Formula	Symmetry	Method	Result
K3ScAs2	#72	r²SCAN	cell volume (24 atoms) 814.6 Å³
Na3LuBr6	#146	r²SCAN	unit cell volume (hexagonal axes) 907.6 Å³; number of atoms in the cell 30; volume per atom 30.25 Å³
CuPt-ordered In2AsSb	R3m	PET-OMat-S (machine-learned potential)	volume of the conventional unit cell (hexagonal axes) 397.0 Å³; number of atoms in the cell 12
SrIn2P2	#194	HSE06	unit-cell volume (10 atoms) 262.9 Å³
Hf2TiVTa4Ge4	#38	BEEF-vdW	cell volume (24 atoms) 426.6 Å³; volume per atom 17.78 Å³
In18Mo2SeO36	#147	HSE06	cell volume V 689.7 Å³; number of formula units Z 1
MgRhPtGa	F-43m	r²SCAN	conventional cell volume 229.1 Å³; number of formula units Z 4
Hf2Au3Li	#99	OFR2	unit cell volume 105.3 Å³; number of atoms in the cell 6; volume per atom 17.55 Å³
ZnBC	#187	PBE	unit-cell volume (Z = 1) 32.50 Å³
YNi3	#221	r2SCAN+rVV10	volume of the unit cell (Z = 1) 55.41 Å³; volume per atom 13.85 Å³
Ba(N3)Br	#129	r²SCAN	unit-cell volume 217.5 Å³; number of atoms in the cell 10
SrCuSn3	I4mm	vdW-DF-C09	unit cell volume (10 atoms) 256.5 Å³; volume per atom 25.65 Å³